DFT results

Compound & Space group & Theory & Result \\
\hline
V$_{2}$MoTe$_{6}$ & P$\bar{6}$m2 & r2SCAN+rVV10 & cell parameter a 3.586 angstrom; c lattice constant 21.76 angstrom; density 6.601 g/cm^3; mean nearest-neighbor separation 2.715 angstrom \\
spinel Cu$_{2}$GeO$_{4}$ & I4$_{1}$/amd & r2SCAN+rVV10 & volume per atom 10.6 Å3/atom \\